Simulation summary

When CrN$_{33}$O$_{15}$Zr$_{31}$ (P1) is calculated with DFT (r2SCAN), the incompressibility is 204 GPa.

When Mn2RuSi (I-4m2) is calculated with DFT (r2SCAN), the incompressibility is 163 GPa.

When Ag$_{2}$AlSc (P6$_{3}$/mmc) is calculated with DFT (r2SCAN), the incompressibility is 100 GPa.

We ran DFT (r2SCAN) on ScZn$_{5}$Zr$_{4}$ (P4/mmm) and found that its incompressibility is 107 GPa.